r2SCAN+U shifted to the HSE06 gap predicts that MnTiWO₆ (manganese titanium tungsten oxide) [No. 163] has a refractive index at long wavelengths of 2.33, an electronic permittivity of 5.41, a refractive index at 589 nm of 2.45, a birefringence at long wavelengths of 0.158, a birefringence at 589 nm of 0.166 and a Abbe number of 13.
r2SCAN+U+rVV10 shifted to the HSE06 gap predicts that Br₂IMnTl [No. 11] has a refractive index at long wavelengths of 2.10, an electronic permittivity of 4.42, a refractive index at 589 nm of 2.19, a birefringence at long wavelengths of 0.031, a birefringence at 589 nm of 0.038 and a Abbe number of 17.
r2SCAN+U shifted to the HSE06 gap predicts that Mn₃SnO₈ (manganese tin oxide) [No. 3] has a refractive index at long wavelengths of 2.60, an electronic permittivity of 6.78, a refractive index at 589 nm of 2.85, a birefringence at long wavelengths of 0.091, a birefringence at 589 nm of 0.100 and an onset of direct absorption at 1 per μm of 2.42 eV.
Measurements on Ca2F2Mg5O22Si8 (C2/m) find a refractive index of 1.602 (fluor-tremolite, monoclinic, at 589 nm, greatest principal value). r2SCAN shifted to the HSE06 gap predicts that fluoro-tremolite Ca₂F₂Mg₅O₂₂Si₈ has a refractive index at long wavelengths of 1.58, an electronic permittivity of 2.50, a refractive index at 589 nm of 1.59, a birefringence at long wavelengths of 0.017, a birefringence at 589 nm of 0.018 and a Abbe number of 82.
r2SCAN+rVV10 shifted to the HSE06 gap gives Rb2Tl2Se2S [C2/m] a refractive index at long wavelengths of 3.58, an electronic permittivity of 12.8, a birefringence at long wavelengths of 2.821, a birefringence at 589 nm of 3.359, an onset of direct absorption at 1 per μm of 0.65 eV and a calculated onset above band gap of 0.18 eV.
r2SCAN shifted to the HSE06 gap gives Cs₂F₁₀H₄Pd [No. 14] a refractive index at long wavelengths of 1.51, an electronic permittivity of 2.29, a refractive index at 589 nm of 1.53, a birefringence at long wavelengths of 0.044, a birefringence at 589 nm of 0.046 and a Abbe number of 42.
r2SCAN shifted to the HSE06 gap predicts that perovskite yttrium scandate has a refractive index at long wavelengths of 1.99, an electronic permittivity of 3.96, a refractive index at 589 nm of 2.02, a birefringence at long wavelengths of 0.048, a birefringence at 589 nm of 0.051 and a Abbe number of 45.
r2SCAN+rVV10 shifted to the HSE06 gap gives Al2SiTe [I-42d] a refractive index at long wavelengths of 3.07, an electronic permittivity of 9.39, a refractive index at 589 nm of 3.50, a birefringence at long wavelengths of 0.021, a birefringence at 589 nm of 0.009 and an onset of direct absorption at 1 per μm of 2.53 eV.